Q: What does r2SCAN meta-GGA give for Na3AuO2 in P42/mnm, #136?
A: The unit cell volume is 425.5 Å³, the number of formula units Z is 4 and the volume per atom is 17.73 Å³.

Task: estimate the PW91 result for vacancy-ordered double perovskite Cs2SnCl6.
Answer: volume of the conventional unit cell (36 atoms) 1226 Å³

Q: What does r2SCAN+rVV10 give for L10 NiPt in P4/mmm?
A: The conventional cell volume (Z = 1) is 25.93 Å³ and the volume per atom is 12.97 Å³.

Task: estimate the r2SCAN meta-GGA result for Pt5Cu2Al7 in Cmmm.
Answer: cell volume 391.6 Å³, number of atoms in the cell 28 and volume per atom 13.98 Å³

Q: What does r2SCAN meta-GGA give for ordered CdSn0.5Ge0.5P2 in I-4, #82?
A: The unit cell volume is 383.5 Å³, the number of atoms in the cell is 16 and the volume per atom is 23.97 Å³.

Q: What does PET-OMat-S (machine-learned potential) give for Ti2Pt2TlSb in I-42d, #122?
A: The unit cell volume is 490.0 Å³ and the number of formula units Z is 4.

Q: What does r2SCAN+rVV10 give for Th5CoSb3 in P63/mcm, #193?
A: The unit-cell volume is 495.9 Å³, the number of atoms in the cell is 18 and the volume per atom is 27.55 Å³.

Q: What does r2SCAN meta-GGA give for HgWO4 in I41/a, #88?
A: The unit cell volume (24 atoms) is 316.2 Å³ and the volume per atom is 13.18 Å³.

Task: estimate the WC result for NaCl-type SrO.
Answer: unit cell volume (Z = 4) 135.0 Å³

Q: What does r2SCAN+D3(BJ)-ATM give for Y6In2N in Fm-3m, #225?
A: The unit-cell volume is 905.8 Å³, the number of atoms in the cell is 36 and the volume per atom is 25.16 Å³.

Task: estimate the PET-OMAD-S (machine-learned potential) result for Pd3PtAl8 in Pm-3m, #221.
Answer: volume of the conventional unit cell (12 atoms) 204.5 Å³

Task: estimate the r2SCAN+U result for MgCrO3 in P-1, #2.
Answer: unit cell volume 98.10 Å³, number of formula units Z 2 and volume per atom 9.810 Å³